First-principles data

We ran r²SCAN with HSE06 band edges on interstitial strontium in Ruddlesden-Popper Sr2TiO4 (I4/mmm) (remark: further charges may be stable) and found that its transition level above valence band (+2/+1) is 3.50 eV, its transition level below conduction band (+2/+1) is 0.02 eV, its transition level above valence band (+1/0) is 3.52 eV and its transition level below conduction band (+1/0) is 0.00 eV.